DFT results

Pb2Bi2Te5 (Cm, #8)
functional: DFT-PBE
unit-cell volume (18 atoms): 668.3 Å³